CrVS3 (R-3) by r2SCAN -> electron effective mass in the ab plane 5.1 m₀, electron effective mass along c 2.7 m₀
LaCmPo6 (Amm2, #38) by HSE06 -> calculated Eg 0.00 eV
C18H4F4N4S4 (P-1) by r2SCAN+rVV10 -> Bader volume averaged over C sites 8.8 Å³, Bader volume averaged over H sites 5.6 Å³, Bader volume averaged over N sites 15.6 Å³, Bader volume averaged over S sites 23.0 Å³, Bader volume averaged over F sites 15.5 Å³
ZrTa2B6 (P6/mmm, #191) by r2SCAN -> shear modulus G 221 GPa, Young's modulus 529 GPa, Poisson's ratio 0.20, mass per unit volume 10.1 g/cm3, bulk modulus 289 GPa, elastic anisotropy index Aᵁ 0.24
NiPt6Al2 (Fmmm) by r2SCAN + SOC -> mL(Ni) with spins along the a direction -0.012 μ_B
Mg6Se5S (C2/m, #12) by r2SCAN shifted to the HSE06 gap -> refractive index n (λ → ∞) 2.39, ion-clamped dielectric constant 5.70, n at 589 nm 2.50, Δn (long-wavelength limit) 0.001, birefringence at a wavelength of 589 nm 0.001, Abbe number (νd) 18
amorphous Ge16As9P7Se68 by r2SCAN+rVV10 (remark: a learned potential made the glass) -> dens. 4.12 g/cm3
GaAlN2 (Cm, #8), neutral Ga-on-Al antisite (site 2 of 3), supercell size: 36 atoms by HSE06@PBE -> calculated largest Eg near the Fermi energy 4.217 eV, calculated energy of the lowest unoccupied state relative to the highest occupied state 4.217 eV